We ran r2SCAN on ordered Bi2Se0.5S2.5 (space group P21/m) and found that its volume of the conventional unit cell is 531.9 Å³ and its number of atoms in the cell is 20. We ran r2SCAN on FeCoB2 (space group Amm2) (remark: doubtful) and found that its volume of the conventional unit cell is 62.26 Å³ and its number of formula units Z is 2. When Sr2SnGeS4 (space group Cm) is calculated with r2SCAN, the volume of the conventional unit cell is 429.9 Å³ and the number of formula units Z is 2. We ran MACE-MPA-0 (machine-learned potential) on MgSc6Cu5 (space group Cmmm) and found that its volume of the conventional unit cell is 433.8 Å³ and its number of atoms in the cell is 24. When 4H-SnS2 (space group P63mc) is calculated with PBE+D3(BJ), the volume of the conventional unit cell (6 atoms) is 134.9 Å³. We ran r2SCAN on Ca4SbBiO (space group I4mm) and found that its volume of the conventional unit cell (14 atoms) is 365.4 Å³ and its volume per atom is 26.10 Å³. We ran r2SCAN on YAlGeTe (space group P-3m1) and found that its volume of the conventional unit cell (Z = 2) is 217.5 Å³ and its volume per atom is 27.19 Å³. We ran r2SCAN on HfNb6C2N5 (space group Imm2) and found that its volume of the conventional unit cell (Z = 2) is 309.8 Å³. When YIn3O6 (space group R3) is calculated with r2SCAN, the volume of the conventional unit cell (hexagonal axes) is 396.0 Å³, the number of atoms in the cell is 30 and the volume per atom is 13.20 Å³. When Fe7Co5PtNi (space group P4mm) is calculated with EAM (force field) (remark: doubtful: it relaxed to a cell whose proportions differ from the given one's by over 8%), the volume of the conventional unit cell is 160.6 Å³, the number of atoms in the cell is 14 and the volume per atom is 11.47 Å³. We ran HSE03 on potassium ferrate(V) (space group I4/mmm) and found that its volume of the conventional unit cell (Z = 2) is 286.7 Å³ and its volume per atom is 17.92 Å³. We ran PW91 on cobalt sulfoantimonide (space group P213) and found that its volume of the conventional unit cell is 203.0 Å³ and its number of atoms in the cell is 12. We ran r2SCAN on CoVRhSe4 (space group Cm) and found that its volume of the conventional unit cell is 254.3 Å³ and its number of formula units Z is 2. When Fe6Al2B (space group P-62m) is calculated with r2SCAN, the volume of the conventional unit cell (Z = 1) is 103.7 Å³. We ran PBE+D3(BJ) on AlB3P4 (space group P-6m2) and found that its volume of the conventional unit cell is 141.2 Å³ and its number of formula units Z is 1. We ran LDA on hcp Cd (space group P63/mmc) and found that its volume of the conventional unit cell (2 atoms) is 39.88 Å³ and its volume per atom is 19.94 Å³. When Na2TcI6 (space group P-31m) is calculated with r2SCAN+rVV10, the volume of the conventional unit cell is 333.1 Å³ and the number of atoms in the cell is 9. When Mg4SSe3 (space group Pm-3m) is calculated with LDA, the volume of the conventional unit cell is 151.4 Å³, the number of formula units Z is 1 and the volume per atom is 18.93 Å³. We ran r2SCAN on Pb3MgPtTe5 (space group R3m) and found that its volume of the conventional unit cell (hexagonal axes, Z = 3) is 897.8 Å³. We ran PBEsol on Zr4PtAg (space group P4/mmm) and found that its volume of the conventional unit cell (Z = 1) is 120.4 Å³ and its volume per atom is 20.06 Å³. When Ac2SeTeBr2 (space group P-3m1) is calculated with SevenNet-l3i5 (machine-learned potential), the volume of the conventional unit cell (6 atoms) is 192.1 Å³. We ran r2SCAN+rVV10 on CoNi2Ge (space group P4/mmm) (remark: doubtful) and found that its volume of the conventional unit cell is 44.96 Å³ and its number of atoms in the cell is 4. When InTa2F11 (space group Ibam) is calculated with r2SCAN, the volume of the conventional unit cell (Z = 4) is 1020 Å³ and the volume per atom is 18.21 Å³. We ran PBEsol on Sc2Au4ZnGa (space group R-3m) and found that its volume of the conventional unit cell (hexagonal axes, Z = 3) is 411.5 Å³. When Mo4AlC3 (space group P63/mmc) is calculated with r2SCAN, the volume of the conventional unit cell (Z = 2) is 193.8 Å³ and the volume per atom is 12.11 Å³. We ran PBEsol on Hf2InO (space group P63/mmc) and found that its volume of the conventional unit cell is 129.8 Å³ and its number of formula units Z is 2. When Al5GaSe6 (space group Cm) is calculated with PET-OMAD-S+D3(BJ) (machine-learned potential), the volume of the conventional unit cell (24 atoms) is 556.5 Å³ and the volume per atom is 23.19 Å³. When carbon ditelluride (space group Pbcn) is calculated with PET-OMat-S+D3(BJ) (machine-learned potential), the volume of the conventional unit cell is 372.0 Å³, the number of atoms in the cell is 12 and the volume per atom is 31.00 Å³. When diboron trioxide (space group Fdd2) is calculated with r2SCAN, the volume of the conventional unit cell (Z = 8) is 429.6 Å³ and the volume per atom is 10.74 Å³. When Mo3Rh2Ni (space group P-6m2) is calculated with HSE06, the volume of the conventional unit cell is 83.23 Å³ and the number of atoms in the cell is 6. We ran r2SCAN on CaIrP (space group I41md) and found that its volume of the conventional unit cell (12 atoms) is 229.3 Å³. When ScB3N4 (space group Pmm2) is calculated with rev-vdW-DF2, the volume of the conventional unit cell (Z = 1) is 84.92 Å³.